DFT results

[r²SCAN+rVV10] monoclinic Ag₃Bi₃GaSc (space group #6): unit cell volume (Z = 10) = 1858 Å³
[r²SCAN+rVV10] TlI (space group Cmcm): volume of the unit cell = 308.1 Å³, number of formula units Z = 4
[MACE-MPA-0 (machine-learned potential)] trigonal AgBi₂Hg₂La (space group #164): volume of the unit cell (Z = 1) = 167.8 Å³
[r²SCAN] tetragonal CaGa₆Pt (space group #123): cell volume = 150.6 Å³, number of atoms in the cell = 8
[r²SCAN] MgZrIr2 (space group P4/mmm): unit cell volume (4 atoms) = 65.44 Å³, volume per atom = 16.36 Å³
[MACE-MPA-0 (machine-learned potential)] orthorhombic BrCs₃I₂ (space group #65): unit cell volume = 575.9 Å³, number of formula units Z = 2
[optB88-vdW] orthorhombic NiPt₂Si₆ (space group #71): volume of the unit cell (Z = 2) = 281.1 Å³, volume per atom = 15.62 Å³
[r²SCAN] CaLaAgSe3 (space group P21/m): cell volume = 314.9 Å³, number of atoms in the cell = 12